Calculated properties

When CoK2Br6 [R-3m, no. 166] is calculated with r2SCAN+U+rVV10, the wavelength (dip in reflectance) is 680 nm and the reflectance (dip in reflectance) is 2 %.